r2SCAN meta-GGA predicts that the (01-12) AlCa2Pd3 surface [No. 166] (terminated by half a plane of PdAl, with Ca beneath) has a mean tensile surface stress (τ11 + τ22)/2 of 1.5 N/m.
r2SCAN meta-GGA gives the (010) S3V2 surface [No. 2] (VS2-terminated, with V2S2 beneath) a mean tensile surface stress (τ11 + τ22)/2 of 0.6 N/m.
r2SCAN meta-GGA gives the (100) CoPPd surface [No. 129] (terminated by half a plane of CoPPd, with CoPPd beneath) a mean tensile surface stress (τ11 + τ22)/2 of 1.3 N/m.
r²SCAN+rVV10 predicts that the (110) surface of InTe [Fm-3m] (ending in half a plane of InTe over InTe) has a mean tensile surface stress (τ11 + τ22)/2 of 0.8 N/m.
r²SCAN+rVV10 predicts that the (100) ClH2O2Tm surface [No. 11] (O-terminated, with H beneath) (remark: 4f levels left out) has a mean tensile surface stress (τ11 + τ22)/2 of 1.1 N/m.
r²SCAN+rVV10 predicts that the (110) NbSe4Tl3 surface [No. 217] (terminated by half a plane of Tl, with Se beneath) has a mean tensile surface stress (τ11 + τ22)/2 of 0.1 N/m.
r2SCAN meta-GGA gives the (31-1) C3Mo2Ti2 surface [No. 12] (C3Mo2Ti2-terminated, with C3Mo2Ti2 beneath) a mean tensile surface stress (τ11 + τ22)/2 of 2.9 N/m.
r²SCAN+rVV10 predicts that the (0001) As3Sn4 surface [No. 166] (Sn-terminated, with As beneath) has a mean tensile surface stress (τ11 + τ22)/2 of 1.2 N/m.
r2SCAN meta-GGA predicts that the (110) surface of A15 V3Si [Pm-3n] (ending in half a plane of V over V and Si) has a mean tensile surface stress (τ11 + τ22)/2 of 0.1 N/m.
r2SCAN meta-GGA predicts that the (10-1) AgO8S2Sc surface [No. 12] (terminated by 2 O, with 2 O and S beneath) has a mean tensile surface stress (τ11 + τ22)/2 of 0.9 N/m.
r2SCAN meta-GGA gives the (100) Si4U2W3 surface [No. 14] (Si-terminated, with U beneath) a mean tensile surface stress (τ11 + τ22)/2 of 2.9 N/m.
r2SCAN meta-GGA predicts that the (11-21) Au2BaPt3 surface [No. 191] (terminated by half a plane of Pt, with BaPt2Au2 beneath) has a mean tensile surface stress (τ11 + τ22)/2 of 1.7 N/m.
r2SCAN meta-GGA gives the (150) LaMnSi2 surface [No. 63] (Mn-terminated, with Si beneath) a mean tensile surface stress (τ11 + τ22)/2 of 0.9 N/m.
r2SCAN meta-GGA predicts that the (001) AlPd3Ti surface [No. 63] (AlPd3Ti-terminated, with AlPd3Ti beneath) has a mean tensile surface stress (τ11 + τ22)/2 of 1.9 N/m.
r2SCAN meta-GGA gives the (10-1) Ag2Cr2O7 surface [No. 2] (terminated by O (out of CrO), with O, O, Cr (out of CrO) and CrO beneath) a mean tensile surface stress (τ11 + τ22)/2 of 0.7 N/m.
r2SCAN meta-GGA predicts that the (0001) surface of AlB2-type MnB2 [P6/mmm] (ending in half a plane of Mn over 2 B) has a mean tensile surface stress (τ11 + τ22)/2 of -0.4 N/m.